Calculated properties

compound, space group, case, method, remark, result
SnZnBaS4, Fdd2, "N-on-S substitution (N_S), site 16b at 0.03 0.38 0.63, in the growth that favours it most", r2SCAN+rVV10 with HSE06 band edges, -, defect formation energy at the valence band maximum (q = +2) 2.54 eV; defect formation energy at the valence band maximum (q = +1) 4.01 eV; defect formation energy at the valence band maximum (q = 0) 3.68 eV; defect formation energy at the valence band maximum (q = -1) 4.83 eV
CaGaO4B, Ccc2, "Si-on-B substitution (Si_B), in the growth that favours it most", r2SCAN with HSE06 band edges, -, defect formation energy at the valence band maximum (q = +1) -2.27 eV; defect formation energy at the valence band maximum (q = 0) 2.45 eV; defect formation energy at the valence band maximum (q = -1) 7.44 eV
In2GeSe, I-42d, "interstitial Se, in the growth that favours it most", r2SCAN+rVV10 with HSE06 band edges, further charges may be stable, defect formation energy at the valence band maximum (q = 0) 2.04 eV
BaCuSF (barium copper sulfide fluoride), P4/nmm, "H interstitial defect (H_i), in the growth that favours it most", r2SCAN with HSE06 band edges, further charges may be stable, defect formation energy at the valence band maximum (q = +1) 0.87 eV; defect formation energy at the valence band maximum (q = 0) 2.39 eV; defect formation energy at the valence band maximum (q = -1) 3.74 eV